{"compound": "Ti6Mn3TlIn2", "space_group": "Cmmm", "method": "WC", "remark": "doubtful: it includes the strain energy of another functional's geometry", "ΔE_mix vs. P4/mmm Ti2MnIn and P4/mmm Ti2MnTl [meV atom⁻¹]": 1.221}